| formula | symmetry | functional | shear modulus [GPa] | Young's modulus [GPa] | Poisson ratio | density [g/cm³] | hydrostatic bulk modulus [GPa] | universal anisotropy index |
|---|---|---|---|---|---|---|---|---|
| InMgLaGe2 | P3m1, no. 156 | DFT-r2SCAN | 44.0 | 107 | 0.21 | 5.57 | 61.9 | 0.11 |